Calculated properties

AlN (101̄0) covered by Ru₂P by r2SCAN with HSE06 band edges (remark: this method failed its lab check) -> n-type barrier height 2.27 eV, p-type barrier height 3.34 eV
Y₂MnC₂ (C2/m) by r2SCAN (remark: metallic, and in good metals electrons carry most of the heat) -> Pugh's ratio B/G 1.50, longitudinal wave speed cL 6.07 km s⁻¹, transverse sound velocity 3.61 km s⁻¹, mean sound velocity vm 4.00 km s⁻¹, TD 469 K, minimum lattice thermal conductivity 1.1 W/(m K)
Sr₄SeTe₂S (Cmmm) by r2SCAN -> formation energy per atom -2.17 eV per atom
Al2Tl2SSe3 (P3m1), -1% biaxial strain in the (0001) plane by PET-OMat-S (machine-learned potential) -> lowest optical-branch frequency at the BZ center (negative for an imaginary mode) 28.49 cm-1
trigonal CaI₂ (0001) covered by cubic Na₂S (111) by r2SCAN+rVV10 with HSE06 band edges -> valence band offset ΔEv (positive if lower in CaI₂) 2.29 eV, conduction band offset ΔEc (positive if lower in CaI₂) 1.59 eV
ordered In₀.₂₅Al₀.₇₅Bi (P3m1), using the InAl₃Sb₄ cell parameters by SevenNet-l3i5 (machine-learned potential) -> lowest optical-branch frequency at the BZ center (negative for an imaginary mode) 11.12 cm-1
ordered Ge₀.₁₈₇₅Si₀.₈₁₂₅ (P1), negative charge carriers (e⁻) by HSE06 with spin–orbit coupling -> Seebeck coefficient S at T = 600 K and doping concentration 1e+18 cm⁻³ -589 μV K⁻¹, Seebeck coefficient S at T = 600 K and doping concentration 1e+19 cm⁻³ -391 μV K⁻¹, Seebeck coefficient S at T = 600 K and doping concentration 1e+20 cm⁻³ -202 μV K⁻¹, Seebeck coefficient S at T = 600 K and doping concentration 1e+21 cm⁻³ -70 μV K⁻¹
NiTc on amorphous Al2O3 by r2SCAN with HSE06 band edges (remark: a learned potential made the glass; doubtful) -> p-type barrier height 4.03 eV
Ca₃Au₂Bi₂ (Cmmm) by G₀W₀@r2SCAN -> G0W0 electron lifetime at 2 eV 11.3 fs, G0W0 electron inelastic scattering length at 2 eV 4.6 nm, G0W0 electron inelastic scattering length at 5 eV 0.6 nm, G0W0 hole lifetime at 2 eV 5.5 fs, hot-hole inelastic mean free path λh at 2 eV from one-shot GW 3.4 nm
AgCuCl4 (C2/c) by r2SCAN+rVV10 -> electron effective mass me* along the a direction 0.86 m_e, electron effective mass along b 5.1 m_e
Sc₃Ag₂Ga₄ (C2/m), (001) surface plane, t_film = 14.5 Å by HISS -> electronic DOS in a window of about ±0.2 eV centered on the Fermi energy 0.311 states/eV per atom
V₂Ni₈Pt (C2/m) by r2SCAN with spin–orbit coupling -> magnetization due to electron spin 0.22 T
otavite (CdCO3) (R-3c), at 600 K by r2SCAN -> 50% thermal conductivity accumulation frequency at 100 nm grain size 72 cm-1, 90% thermal conductivity accumulation frequency at 100 nm grain size 192 cm-1
ordered RuSn₀.₅Ge₀.₅ (P4/mmm) by HSE06 -> theoretical Eg 0.00 eV
Ca₆Ag₁₆N (Im3̄m) by r2SCAN -> theoretical Eg 0.00 eV
HfZr₅Pd₆ (C2/m) by r2SCAN -> Hf–Pd nearest-neighbor distance 2.69 Å, Zr–Pd nearest-neighbor distance 2.79 Å, Zr–Zr nearest-neighbor distance 2.95 Å
YbBi₂O₄Cl (P4/mmm) by r2SCAN -> Yb 5d orbital occupancy per atom 1.1, VBM-referenced center of mass of the occupied Yb 5d partial DOS -3.36 eV, Yb 4f orbital occupancy per atom 13.1, VBM-referenced center of mass of the occupied Yb 4f partial DOS -1.29 eV, Bi 6s orbital occupancy per atom 1.7, VBM-referenced center of mass of the occupied Bi 6s partial DOS -8.28 eV
B2 ZrRu (Pm3̄m) by PBEsol+DMFT -> maximum long-time d-shell magnetic moment in the paramagnetic phase 0.000 μB, largest instantaneous d-shell magnetic moment 1.470 μB, quasi-particle mass in units of the bare band mass 1.066
Tl₂MnCl₅Br (I4mm) by HSE06 -> maximum site-projected spin moment 3.264 μB
Mn₂CoGa (Imm2) by r2SCAN -> plasma frequency 2.08 eV, rms band velocity at the Fermi level 2.87 ×10⁵ m/s, ρ·λ 35.2 ×10⁻¹⁶ Ω m², minimum plasma frequency 0.91 eV, maximum plasma frequency 2.95 eV, ρλ along the most favorable axis 19.2 ×10⁻¹⁶ Ω m²
Y₃Pd₁₂In (P4/mmm) by r2SCAN -> real part of the dielectric function at 633 nm 12, imaginary permittivity ε″ at 633 nm 20
KCaAlH₆ (P312) by r2SCAN -> Al–H nearest-neighbor distance 1.76 Å, Ca–H nearest-neighbor distance 2.20 Å, K–H nearest-neighbor distance 2.69 Å
Y₄₀O₆₀ glass (at.%), C on the O site by HSE06 (remark: this method failed its lab check; a learned potential made the glass) -> standard deviation of the (+2/+1) charge transition level above the VBM across sites 0.34 eV, standard deviation of the (+1/0) charge transition level above the VBM across sites 0.42 eV, standard deviation of the (0/-1) charge transition level above the VBM across sites 0.22 eV, standard deviation of the (-1/-2) charge transition level above the VBM across sites 0.21 eV, standard deviation of the (+2/0) charge transition level above the VBM across sites 0.33 eV, standard deviation of the (+1/-1) charge transition level above the VBM across sites 0.18 eV
rhombohedral Ga₂O₃ (0001) covered by rhombohedral ZnGeO₃ (0001) by r2SCAN+rVV10 with HSE06 band edges -> valence band offset ΔEv (positive if lower in Ga₂O₃) -0.37 eV, conduction band offset ΔEc (positive if lower in Ga₂O₃) -0.54 eV